DFT results

## AlCrO4F in Pnma, #62
r2SCAN+rVV10 results
total magnetic moment per formula unit: 0.00 μB

## Ni6SbO8 in Fm-3m
r2SCAN results
total magnetic moment per formula unit: 0.00 μB

## ScZr3CON2 in P4/mmm
r2SCAN results
total magnetic moment per formula unit: 0.00 μB

## Mg2PbSiP4 in I-4, #82
r2SCAN results
total magnetic moment per formula unit: 0.00 μB

## Er-Pt compound ErPt5 in P6/mmm, #191
WC results
remark: other calculations of this phase find no net moment
total magnetic moment per formula unit: 2.63 μB

## Y2ThIrBr3 (yttrium thorium iridium bromide) in P21/m, #11
PBEsol results
total magnetic moment per formula unit: 0.00 μB

## GeSi8 in I41/amd, #141
r2SCAN results
total magnetic moment per formula unit: 0.00 μB

## V4O3F9 in C2, #5
r2SCAN+U results
total magnetic moment per formula unit: 0.00 μB

## Fe-Co-Ni compound FeCo9Ni2 in P3m1, #156
PBEsol results
remark: another spin order may be lower
total magnetic moment per formula unit: 18.19 μB

## SrB2O3(OH)2 in P21, #4
optB86b-vdW results
total magnetic moment per formula unit: 0.00 μB

## Cr-Ni-Ga compound CrNi2Ga in P4/mmm, #123
r2SCAN results
remark: another spin order may be lower
total magnetic moment per formula unit: 4.27 μB

## Ba2BiIrO6 (barium bismuth iridium oxide) in R-3, #148
r2SCAN results
total magnetic moment per formula unit: 0.00 μB

## Y-Pb compound Y5Pb3 in P63/mcm, #193
LDA results
total magnetic moment per formula unit: 0.00 μB

## A-type lanthana
r2SCAN results
total magnetic moment per formula unit: 0.00 μB

## Rb2HfF6 in R-3
PBE0 results
total magnetic moment per formula unit: 0.00 μB

## chalcopyrite copper iron sulfide
LAK results
remark: in its own antiferromagnetic order
total magnetic moment per formula unit: 0.00 μB